First-principles data

Au4Be3 (I4/mmm, No. 139); PBEsol; electrical resistivity due to phonon scattering at 300 K along the least resistive direction 9.14 μΩ-cm; resistivity anisotropy ρ_max/ρ_min 1.17; ρ_ph(77 K) from Ziman's resistivity formula 1.76 μΩ-cm; temperature coefficient of the phonon-limited resistivity at 300 K 0.367 % per K; Drude scattering time τ at 300 K 7.6 fs; DFT-PBEsol intraband plasma frequency 8.21 eV